{"formula": "interfacial F interstitial, NiGe(010) on Ge(001)", "case": "sheet concentration of 1.55×10¹⁴ atoms/cm²", "xc": "DFT (r2SCAN)", "remark": "another sort of site lies lower; the Fermi level reaches a band edge; a lone dopant may differ; an idealized interface; this method failed its lab check", "electron Schottky barrier height shift, doped minus undoped [eV]": -0.14}
{"formula": "AgBr2Cl2LiRb2", "sg": "Pmm2", "xc": "DFT (r2SCAN)", "589 nm reflectivity [%]": 7.857, "refractive index n (λ = 589 nm)": 1.779, "optical extinction coefficient at a wavelength of 589 nm": 0.000, "refractive index n (λ = 193 nm)": 2.163, "optical extinction coefficient at a wavelength of 193 nm": 0.344}
{"formula": "MnO3V", "sg": "P-1", "xc": "r²SCAN+U", "remark": "without LO-TO splitting", "top zone-centre optical mode [cm⁻¹]": 673}
{"formula": "ordered In0.625Ga0.375Bi", "sg": "C2/m", "xc": "SevenNet-l3i5 (machine-learned potential)", "ΔEf [eV per atom]": 0.08}